Simulation summary

When the O-W pair (Oᵢ–W_Hf) in m-hafnium dioxide is calculated with r²SCAN (remark: the host may rearrange around W_Hf–O_i(-3)), the binding energy (positive if they attract) (W_Hf(-1) + O_i(-2) → W_Hf–O_i(-3)) is 0.08 eV.

When Zn₁₀Au₆Pt (P-31m, trigonal) is calculated with r²SCAN, the interband ε2 (0.5 eV) is 144, the interband ε2 (0.75 eV) is 77, the interband ε2 (1 eV) is 44, the interband ε2 (1.25 eV) is 33, the interband ε2 (1.5 eV) is 27 and the interband ε2 (2 eV) is 17.

When PbO (2L) is calculated with r²SCAN+rVV10, the work of separation is 0.342 J/m², the shear stiffness is 43.1 GPa/nm and the gap between the layers' outermost nuclei is 2.70 Å.

We ran r²SCAN shifted to the HSE06 gap on Rb2Li2SnO4 (C2/m) and found that its refractive index at 589 nm (at 5° from c) is 1.80, its refractive index at 589 nm (nearly perpendicular to the bc plane) is 1.83 and its refractive index at 589 nm (along b) is 1.83.

When ZrHSeI (R3m, rhombohedral) is calculated with HSE06, the calculated band gap is 2.25 eV.

When the (11-1) facet of CuCaBaO₃ (C2/m, monoclinic) (Ba termination above O, from the bulk band edges) is calculated with r²SCAN, the surface electron affinity is 2.12 eV.

When IrIn₇Ag₈Te₈Se₈ (C2, monoclinic) is calculated with r²SCAN+rVV10, the magnetic moment is 0.00 μB/atom.

When Rb5AuO2Te (P4/mmm) is calculated with r²SCAN+rVV10, the electron density of states mass is 1.6 m_e, the effective density of conduction states at 300 K is 5e+19 per cm³, the distance to the next conduction band is 2.04 eV, the hole mass is 3.0 m_e, the hole density of states mass is 6.7 m_e and the effective density of valence states at 300 K is 4.4e+20 per cm³.

When the (010) surface of LiCaGaN2 (P21/c) (ending in CaGaN over LiN, from the bulk band edges) is calculated with r²SCAN, the surface electron affinity is 1.12 eV.

When AgGaCr4Se8 (F-43m) is calculated with r²SCAN (remark: without LO-TO splitting), the highest zone-center phonon is 297 cm-1.

When CoHfP (Pnma, orthorhombic) is calculated with r²SCAN, the sunlight absorbed by an opaque piece is 47 %, the daylight through a 10 nm film is 23 %, the width of hyperbolic range is 0.00 eV and the mean interband ε2 from 800 to 2500 nm is 29.

We ran PET-MAD-S 1.6 (machine-learned potential) on Pt₂YBa (P4/mmm, tetragonal) and found that its lowest optical phonon at the zone centre (negative if imaginary) is 54.64 cm⁻¹.

When Sc3Ni2RhSn3 (P-62m) is calculated with r²SCAN, the resistivity times mean free path along worst axis is 106 ×10⁻¹⁶ Ω m².

We ran r²SCAN+rVV10 on antimony(III) oxide fluoride (P2₁/m, monoclinic) and found that its distance to the next valence band is 1.45 eV.

We ran r²SCAN with HSE06's shift on melt-quenched amorphous germanium-silicon-tellurium-sulfur (22 at.% Ge, 24 at.% Si, 6 at.% Te and 48 at.% S) (remark: a learned potential made the glass; this method failed a lab check: Tauc gap, between like materials) and found that its calculated Tauc gap is 1.452 eV.

When the (10-10) facet of Zn₃SeTe₂ (P6₃mc, hexagonal) (film thickness 10.9 Å) is calculated with HSE12, the calculated band gap is 2.54 eV.